First-principles data

When MgAu₅P [P4/mmm, No. 123] is calculated with PBEsol+D3(BJ), the cell volume (7 atoms) is 118.5 Å³ and the volume per atom is 16.93 Å³. We ran MS-PBEl on Sc₂Zr₆SO [Fm3̄m, No. 225] and found that its cell volume is 844.1 Å³, its number of atoms in the cell is 40 and its volume per atom is 21.10 Å³. We ran AM05 on chalcopyrite cadmium germanium phosphide and found that its cell volume (Z = 4) is 354.9 Å³. When TiVSb₄ [P4/mcc, No. 124] is calculated with r²SCAN, the cell volume (12 atoms) is 257.4 Å³. We ran PBE on InBiSb₂Se₂Te₄ [Pm, No. 6] and found that its cell volume (Z = 1) is 332.6 Å³. When Rb₂BaCd₂S₄ [C2/m, No. 12] is calculated with HSE06, the cell volume (18 atoms) is 565.2 Å³. We ran r²SCAN on HfZr3Se8 [P-4m2] and found that its cell volume is 288.6 Å³ and its number of atoms in the cell is 12. When Ge₃SiO₈ [Pmmm, No. 47] is calculated with PET-OMat-S (machine-learned potential), the cell volume is 111.9 Å³ and the number of atoms in the cell is 12. We ran PBE on byströmite (magnesium antimonate) and found that its cell volume (Z = 2) is 218.9 Å³. We ran PBE on zinc-blende magnesium selenide and found that its cell volume (8 atoms) is 215.5 Å³. When zinc-blende InAs [F-43m] is calculated with GFN1-xTB (tight binding), the cell volume is 225.3 Å³, the number of atoms in the cell is 8 and the volume per atom is 28.16 Å³. When Nb₃Hf₃GeSi₂ [P6̄2m, No. 189] is calculated with r²SCAN, the cell volume (Z = 1) is 160.5 Å³. When triclinic copper tungstate is calculated with r2SCAN+rVV10, the cell volume is 130.9 Å³, the number of formula units Z is 2 and the volume per atom is 10.91 Å³. We ran r²SCAN on Ni3Sn4 [C2/m] and found that its cell volume (14 atoms) is 248.7 Å³. When KMg₃CdP₃ [Pmm2, No. 25] is calculated with PET-MAD-S 1.6+D3(BJ) (machine-learned potential), the cell volume (Z = 1) is 185.6 Å³. We ran PBEsol on RbNbCl6 [R-3] and found that its cell volume (hexagonal axes) is 647.4 Å³ and its number of formula units Z is 3.